Within r2SCAN+rVV10, glassy Si-H-C (18 at.% H and 6 at.% C, balance Si, density 2.363 g/cm³) (remark: a learned potential made the glass; the alloy has partly unmixed) is found to have a scalar pressure P of 4.4 GPa.

Within r2SCAN+rVV10, glassy C-Si-H (10 at.% Si and 5 at.% H, balance C, density 2.803 g/cm³) (remark: a learned potential made the glass) is found to have a scalar pressure P of 4.3 GPa.

glassy silicon-nitrogen (80 at.% Si and 20 at.% N, density 2.373 g/cm³) was studied in r2SCAN+rVV10 (remark: a learned potential made the glass), where its scalar pressure P equals -2.2 GPa.

glassy B0.74N0.26 (density 3.061 g/cm³) was studied in r2SCAN+rVV10 (remark: a learned potential made the glass; the glass is under strong stress), where its scalar pressure P equals 16.5 GPa.

Within r2SCAN+rVV10, glassy Si-H-C (25 at.% H and 8 at.% C, balance Si, density 2.216 g/cm³) (remark: a learned potential made the glass; the alloy has partly unmixed) is found to have a scalar pressure P of 2.7 GPa.

Within r2SCAN+rVV10, glassy Si–N (86 at.% Si and 14 at.% N, density 2.564 g/cm³) (remark: a learned potential made the glass) is found to have a scalar pressure P of 2.9 GPa.